DFT results

Within DFT (r2SCAN), L12 VPt$_{3}$ is found to have a total spin moment per formula unit of 1.38 μB.
Within DFT (r2SCAN), copper niobate (CuNb$_{2}$O$_{6}$) (No. 2) (remark: not the ground state) is found to have a total spin moment per formula unit of 1.00 μB.
HoIn$_{9}$ (No. 65) was studied in DFT (r2SCAN) (remark: 4f moments left out), where its total spin moment per formula unit equals 0.00 μB.
SrCaYBiO6 (P21) was studied in DFT (r2SCAN), where its total spin moment per formula unit equals 0.00 μB.
LuIr3Ga2 (P6/mmm) was studied in DFT (PBEsol), where its total spin moment per formula unit equals 0.00 μB.
YBCO (Ba2YCu3O7) was studied in r2SCAN+rVV10, where its total spin moment per formula unit equals 0.00 μB.
Within PBE+U, CaNi$_{2}$Pb$_{2}$O$_{7}$ (No. 36) is found to have a total spin moment per formula unit of 0.00 μB.
NaEuTa$_{2}$O$_{6}$ (No. 225) was studied in DFT (r2SCAN) (remark: the magnetic order is undecided), where its total spin moment per formula unit equals 6.91 μB.
Within DFT (PBE), Fe$_{2}$CoZn$_{10}$ (No. 42) (remark: another spin order may be lower) is found to have a total spin moment per formula unit of 5.71 μB.
LiMnF$_{3}$ (No. 9) was studied in r2SCAN+U, where its total spin moment per formula unit equals 0.00 μB.
Within r2SCAN+rVV10, LaPt$_{3}$S$_{4}$ (No. 223) is found to have a total spin moment per formula unit of 0.00 μB.
Ho$_{3}$Rh$_{2}$In$_{4}$ (No. 174) was studied in r2SCAN+rVV10 (remark: 4f moments left out), where its total spin moment per formula unit equals 0.00 μB.
La$_{2}$SeF$_{4}$ (No. 166) was studied in DFT (r2SCAN), where its total spin moment per formula unit equals 0.00 μB.
TaIrSi (No. 62) was studied in DFT (r2SCAN), where its total spin moment per formula unit equals 0.00 μB.
Ag$_{2}$BeSnTe$_{4}$ (No. 82) was studied in DFT (r2SCAN), where its total spin moment per formula unit equals 0.00 μB.
Cr$_{4}$Pb$_{2}$O$_{9}$F$_{2}$ (No. 12) was studied in PBE+U (remark: another spin order may be lower), where its total spin moment per formula unit equals 8.01 μB.
Within r2SCAN+rVV10, Li$_{2}$MnSe$_{2}$ (No. 111) is found to have a total spin moment per formula unit of 0.00 μB.
LiTiOF3 (P21) was studied in DFT (r2SCAN), where its total spin moment per formula unit equals 0.00 μB.
Within DFT (r2SCAN), KCuSe$_{2}$ (No. 127) is found to have a total spin moment per formula unit of 0.00 μB.
LuPb2 (I4/mmm) was studied in DFT (r2SCAN), where its total spin moment per formula unit equals 0.00 μB.
CoCu$_{2}$ (No. 139) was studied in DFT (r2SCAN) (remark: doubtful: the run may have ended in a false, metastable or unconverged electronic or spin state; another spin order may be lower), where its total spin moment per formula unit equals 1.72 μB.
Within DFT (PBEsol), TaCo$_{2}$Al (No. 225) is found to have a total spin moment per formula unit of 1.97 μB.
Within DFT (r2SCAN), Cs$_{2}$CdTiTe$_{4}$ (No. 121) is found to have a total spin moment per formula unit of 0.00 μB.
yttrium trifluoride (YF$_{3}$) (No. 221) was studied in DFT (r2SCAN), where its total spin moment per formula unit equals 0.00 μB.